Calculated properties

When Hf₂MoZn₂ (Cmmm) is calculated with r²SCAN, the interband ε2 (3 eV) is 17 and the interband ε2 (5 eV) is 10.
When NiPtZn2 (Pmmn) is calculated with r²SCAN, the interband ε2 (0.5 eV) is 30, the interband ε2 (0.75 eV) is 18, the interband ε2 (1 eV) is 18, the interband ε2 (1.25 eV) is 19, the interband ε2 (1.5 eV) is 17 and the interband ε2 (2 eV) is 18.
When V2CP MAX phase (P63/mmc) is calculated with r²SCAN, the interband ε2 (3 eV) is 11 and the interband ε2 (5 eV) is 12.
We ran r2SCAN+rVV10 on Cs₂LiTlBi₂ (Ibam) and found that its interband ε2 (0.5 eV) is 0.75, its interband ε2 (0.75 eV) is 6.2, its interband ε2 (1 eV) is 6.7, its interband ε2 (1.25 eV) is 8.6, its interband ε2 (1.5 eV) is 16 and its interband ε2 (2 eV) is 8.3.
We ran r²SCAN on Y6RhS5 (C2/m) and found that its interband ε2 (0.5 eV) is 44, its interband ε2 (0.75 eV) is 35, its interband ε2 (1 eV) is 25, its interband ε2 (1.25 eV) is 19, its interband ε2 (1.5 eV) is 15 and its interband ε2 (2 eV) is 8.2.
When YZrP₂ (P4/mmm) is calculated with r²SCAN, the interband ε2 (3 eV) is 10 and the interband ε2 (5 eV) is 8.3.
When Ti₃Fe₂Ga₃ (P6̄2m) is calculated with r²SCAN, the interband ε2 (3 eV) is 19 and the interband ε2 (5 eV) is 10.
We ran r²SCAN on RhBiP (P2₁/c) and found that its interband ε2 (3 eV) is 26 and its interband ε2 (5 eV) is 10.
We ran r²SCAN on CaCu4In (F-43m) and found that its interband ε2 (3 eV) is 9.4 and its interband ε2 (5 eV) is 4.3.
We ran r²SCAN on Sr₂AuGa₃ (P6̄m2) and found that its interband ε2 (3 eV) is 5.4 and its interband ε2 (5 eV) is 6.0.
When Y3RhIr2Al2Sn (Amm2) is calculated with r²SCAN, the interband ε2 (0.5 eV) is 72, the interband ε2 (0.75 eV) is 57, the interband ε2 (1 eV) is 35, the interband ε2 (1.25 eV) is 25, the interband ε2 (1.5 eV) is 23 and the interband ε2 (2 eV) is 13.
We ran r²SCAN on Zr₂IrPt (Pmc2₁) and found that its interband ε2 (0.5 eV) is 63, its interband ε2 (0.75 eV) is 41, its interband ε2 (1 eV) is 32, its interband ε2 (1.25 eV) is 22, its interband ε2 (1.5 eV) is 19 and its interband ε2 (2 eV) is 19.
When Ba₂InSn₃ (Fmmm) is calculated with r²SCAN, the interband ε2 (0.5 eV) is 24, the interband ε2 (0.75 eV) is 28, the interband ε2 (1 eV) is 23, the interband ε2 (1.25 eV) is 16, the interband ε2 (1.5 eV) is 13 and the interband ε2 (2 eV) is 17.
We ran r²SCAN on Sr₄RhGa₃ (Pmm2) and found that its interband ε2 (3 eV) is 7.7 and its interband ε2 (5 eV) is 3.9.
We ran r2SCAN+rVV10 on Ag₃SnSe₂S₂ (C2) and found that its interband ε2 (0.5 eV) is 16, its interband ε2 (0.75 eV) is 9.0, its interband ε2 (1 eV) is 4.2, its interband ε2 (1.25 eV) is 2.1, its interband ε2 (1.5 eV) is 1.1 and its interband ε2 (2 eV) is 2.4.
We ran r²SCAN on Sr4RhAg2 (C2/m) and found that its interband ε2 (3 eV) is 4.9 and its interband ε2 (5 eV) is 2.1.
When Co2MoGa (Fm-3m) is calculated with r²SCAN, the interband ε2 (3 eV) is 29 and the interband ε2 (5 eV) is 8.7.
When La₂Pt₈Sb (Amm2) is calculated with r²SCAN, the interband ε2 (0.5 eV) is 62, the interband ε2 (0.75 eV) is 55, the interband ε2 (1 eV) is 44, the interband ε2 (1.25 eV) is 38, the interband ε2 (1.5 eV) is 32 and the interband ε2 (2 eV) is 20.
When TaFeNi₂ (P4/mmm) is calculated with r²SCAN, the interband ε2 (3 eV) is 27 and the interband ε2 (5 eV) is 9.8.
We ran r²SCAN on HfPd₃Ga₂ (P3̄m1) and found that its interband ε2 (0.5 eV) is 63, its interband ε2 (0.75 eV) is 32, its interband ε2 (1 eV) is 27, its interband ε2 (1.25 eV) is 22, its interband ε2 (1.5 eV) is 20 and its interband ε2 (2 eV) is 13.
When Ag₅PTe₂Se₄ (Amm2) is calculated with r2SCAN+rVV10, the interband ε2 (0.5 eV) is 0.70, the interband ε2 (0.75 eV) is 1.7, the interband ε2 (1 eV) is 2.4, the interband ε2 (1.25 eV) is 3.8, the interband ε2 (1.5 eV) is 5.2 and the interband ε2 (2 eV) is 9.6.
When CaPdSi (Imm2) is calculated with r²SCAN, the interband ε2 (3 eV) is 10 and the interband ε2 (5 eV) is 6.6.
We ran r²SCAN on Ba₃SrMg₈ (P3m1) and found that its interband ε2 (3 eV) is 6.4 and its interband ε2 (5 eV) is 1.8.
We ran r²SCAN on Ta₄NbRh (Cmmm) and found that its interband ε2 (0.5 eV) is 75, its interband ε2 (0.75 eV) is 49, its interband ε2 (1 eV) is 54, its interband ε2 (1.25 eV) is 48, its interband ε2 (1.5 eV) is 43 and its interband ε2 (2 eV) is 33.
We ran r²SCAN on Pd₅Si (Cm) and found that its interband ε2 (3 eV) is 11 and its interband ε2 (5 eV) is 5.3.
We ran r²SCAN on ThPd (Pnma) and found that its interband ε2 (0.5 eV) is 74, its interband ε2 (0.75 eV) is 55, its interband ε2 (1 eV) is 49, its interband ε2 (1.25 eV) is 45, its interband ε2 (1.5 eV) is 31 and its interband ε2 (2 eV) is 17.
We ran r²SCAN on SrLa3Rh8 (R3m) and found that its interband ε2 (3 eV) is 17 and its interband ε2 (5 eV) is 8.8.
When Sr2Cu3Zn5 (P-4m2) is calculated with r²SCAN, the interband ε2 (3 eV) is 6.8 and the interband ε2 (5 eV) is 4.0.
When Ni₂Cu₅Ga (Pbam) is calculated with r²SCAN, the interband ε2 (0.5 eV) is 107, the interband ε2 (0.75 eV) is 93, the interband ε2 (1 eV) is 48, the interband ε2 (1.25 eV) is 30, the interband ε2 (1.5 eV) is 25 and the interband ε2 (2 eV) is 17.
We ran r2SCAN+rVV10 on Ca₃Ag₂Zn₂Sb₄ (P3̄m1) and found that its interband ε2 (0.5 eV) is 3.0, its interband ε2 (0.75 eV) is 1.1, its interband ε2 (1 eV) is 0.85, its interband ε2 (1.25 eV) is 0.52, its interband ε2 (1.5 eV) is 1.5 and its interband ε2 (2 eV) is 7.0.
We ran r²SCAN on Y₂TiIr₄Ga₃ (P4̄m2) and found that its interband ε2 (0.5 eV) is 66, its interband ε2 (0.75 eV) is 41, its interband ε2 (1 eV) is 23, its interband ε2 (1.25 eV) is 27, its interband ε2 (1.5 eV) is 24 and its interband ε2 (2 eV) is 18.
We ran r²SCAN on LaNiPdSnSb (P4/nmm) and found that its interband ε2 (3 eV) is 11 and its interband ε2 (5 eV) is 8.4.